Simulation summary

DFT-HSE06 gives NiCdF6 [R-3] a conventional cell volume (hexagonal axes, 24 atoms) of 312.2 Å³.
DFT (LDA) predicts that TaV5C4Si2 [P-3m1] has a volume of the conventional unit cell of 126.7 Å³ and a number of formula units Z of 1.
DFT-r2SCAN gives La6Co13Tl [I4/mcm] a unit cell volume (80 atoms) of 1525 Å³.
DFT-PBE gives CsW2Se6 [Fd-3m] a unit cell volume of 2340 Å³ and a number of atoms in the cell of 72.
DFT (LDA) predicts that TiCuAl [I4mm] has a unit-cell volume (Z = 2) of 81.89 Å³ and a volume per atom of 13.65 Å³.
SevenNet-0 (machine-learned potential) predicts that Sr2HfTiO6 [I4/m] has a unit cell volume of 261.5 Å³, a number of atoms in the cell of 20 and a volume per atom of 13.08 Å³.
DFT-r2SCAN gives NaSr2GdTe4 [I4/mmm] a unit cell volume (16 atoms) of 561.1 Å³ and a volume per atom of 35.07 Å³.
DFT-r2SCAN predicts that Be2VBO6 [C2] has a volume of the unit cell of 175.8 Å³ and a number of formula units Z of 2.
r²SCAN+rVV10 predicts that VW3S4Te4 [P3m1] has a unit cell volume of 258.4 Å³, a number of formula units Z of 1 and a volume per atom of 21.53 Å³.
MEAM (force field) gives Co2Pd [P-3m1] a volume of the unit cell (Z = 1) of 37.37 Å³.
PET-OMat-S (machine-learned potential) predicts that MnFe2Pd3Ni6 [Pmm2] has a cell volume V (Z = 1) of 148.8 Å³ and a volume per atom of 12.40 Å³.
EAM (force field) predicts that Ti2PdAl3 [R-3m] (remark: doubtful: it relaxed to a cell whose proportions differ from the given one's by over 8%) has a cell volume V (hexagonal axes) of 306.8 Å³, a number of atoms in the cell of 18 and a volume per atom of 17.05 Å³.
MACE-MPA-0 (machine-learned potential) gives LaBiRuAlO6 [R3] a conventional cell volume (hexagonal axes, Z = 3) of 362.5 Å³.
DFT-PBEsol predicts that cerium hexaboride (CeB6) [Pm-3m] has a volume of the conventional unit cell (7 atoms) of 68.42 Å³.
r²SCAN+SOC predicts that Sc6Os3RuAu2 [I4mm] has a unit cell volume (Z = 2) of 413.8 Å³.
rVV10 predicts that MnVSn2Se8 [P-1] (remark: not the ground state; doubtful: it relaxed to a cell whose proportions differ from the given one's by over 8%) has a unit-cell volume of 288.3 Å³ and a number of formula units Z of 1.
DFT-HSE06 gives LaAg4In [Cmmm] a unit cell volume of 267.8 Å³ and a number of formula units Z of 2.
PET-OMat-S (machine-learned potential) predicts that MgZn5Se2Te4 [P3m1] has a unit cell volume of 340.0 Å³ and a number of atoms in the cell of 12.
DFT (LDA) gives Ag2LiRhH6 [Fm-3m] a volume of the conventional unit cell of 323.3 Å³ and a number of atoms in the cell of 40.
PET-MAD-S 1.6+D3(BJ) (machine-learned potential) predicts that Tl3AlGa2S3Se3 [Cm] has a unit cell volume of 617.0 Å³ and a number of formula units Z of 2.
DFT (LDA) predicts that MgCd3Se4 [C2/m] has a cell volume V of 339.4 Å³, a number of formula units Z of 2 and a volume per atom of 21.21 Å³.
DFT-r2SCAN predicts that Ti2GeSi [Pmc2_1] has a volume of the conventional unit cell of 122.6 Å³ and a number of formula units Z of 2.
DFT-r2SCAN predicts that ScNbP [Pnma] has a unit cell volume (Z = 4) of 205.2 Å³ and a volume per atom of 17.10 Å³.
DFT-r2SCAN predicts that TiSiO4 [I41md] has a unit-cell volume of 218.5 Å³ and a number of formula units Z of 4.
DFT-PBE predicts that tungsten disilicide (WSi2) [Fm-3m] has a cell volume V of 204.5 Å³ and a number of formula units Z of 4.
SOGGA11 gives Mg4Sc4CoNi [Cmmm] a volume of the unit cell of 432.9 Å³ and a number of atoms in the cell of 20.
PET-OMAD-S (machine-learned potential) predicts that NbWMo2 [Immm] has a volume of the unit cell of 127.4 Å³ and a number of atoms in the cell of 8.
HSE06+D3 predicts that Mg2Al2Se3Te2 [P-3m1] has a cell volume of 233.5 Å³, a number of atoms in the cell of 9 and a volume per atom of 25.94 Å³.
MACE-MPA-0 (machine-learned potential) predicts that LaSm [R-3m] has a cell volume (hexagonal axes, Z = 3) of 212.7 Å³ and a volume per atom of 35.45 Å³.
HISS gives YCuSn [P6_3mc] a unit cell volume (Z = 2) of 129.3 Å³.
SevenNet-0 (machine-learned potential) gives NaPCO [R3m] a unit cell volume (hexagonal axes) of 271.8 Å³ and a number of formula units Z of 3.
DFT-PBEsol gives Hg5S3SeTe [R3m] a unit cell volume (hexagonal axes, 30 atoms) of 832.5 Å³ and a volume per atom of 27.75 Å³.